Formula, Symmetry, Case, Theory, Result
PbNi9Fe2, "P4/mmm, No. 123", lattice fixed to that of Fe2Ni9Ge, PBEsol, elastic tensor component C13 223.8 GPa; elastic tensor component C33 348.9 GPa; elastic tensor component C44 133.0 GPa; maximum site-projected spin moment 2.798 Bohr magnetons; polycrystalline Poisson's ratio ν (Hill average) 0.327; aggregate compressional wave velocity V_P 6.164 km/s
InSc2S, "R-3m, No. 166", -, r2SCAN, "elastic tensor component C13 61.25 GPa; elastic tensor component C33 135.9 GPa; elastic tensor component C44 58.00 GPa; polycrystalline Poisson's ratio ν (Hill average) 0.259; aggregate compressional wave velocity V_P 5.510 km/s; speed of sound (shear waves, polycrystal) 3.141 km/s"
Li6MoO6, R-3, -, HSE06, "elastic tensor component C13 30.03 GPa; elastic tensor component C33 115.9 GPa; elastic tensor component C44 55.52 GPa; polycrystalline Poisson's ratio ν (Hill average) 0.247; aggregate compressional wave velocity V_P 6.269 km/s; speed of sound (shear waves, polycrystal) 3.633 km/s"
Mn3Al2Nb, "P4/mmm, No. 123", -, PBEsol, elastic tensor component C13 132.7 GPa; elastic tensor component C33 245.8 GPa; elastic tensor component C44 89.72 GPa; maximum site-projected spin moment 2.082 Bohr magnetons; polycrystalline Poisson's ratio ν (Hill average) 0.298; aggregate compressional wave velocity V_P 6.607 km/s
NbZrCN, "P4/mmm, No. 123", -, r2SCAN, "elastic tensor component C13 126.4 GPa; elastic tensor component C33 531.0 GPa; elastic tensor component C44 150.6 GPa; polycrystalline Poisson's ratio ν (Hill average) 0.236; aggregate compressional wave velocity V_P 8.368 km/s; speed of sound (shear waves, polycrystal) 4.917 km/s"
Zn2RhTa, "P4mm, No. 99", -, PBEsol, "elastic tensor component C13 141.5 GPa; elastic tensor component C33 183.2 GPa; elastic tensor component C44 101.0 GPa; Drude ħω_p (rms average over x, y and z) 2.788 eV; free-carrier plasma energy in the ab plane 2.685 eV; c-axis unscreened plasma energy 2.982 eV"
Ag2CaTe2, "P-3m1, No. 164", -, r2SCAN, "elastic tensor component C13 32.52 GPa; elastic tensor component C33 73.51 GPa; elastic tensor component C44 12.54 GPa; polycrystalline Poisson's ratio ν (Hill average) 0.346; aggregate compressional wave velocity V_P 3.321 km/s; speed of sound (shear waves, polycrystal) 1.611 km/s"
PbTlTeBr, "R3m, No. 160", -, PBEsol, "elastic tensor component C13 22.47 GPa; elastic tensor component C33 41.70 GPa; elastic tensor component C44 14.60 GPa; polycrystalline Poisson's ratio ν (Hill average) 0.332; aggregate compressional wave velocity V_P 2.385 km/s; speed of sound (shear waves, polycrystal) 1.197 km/s"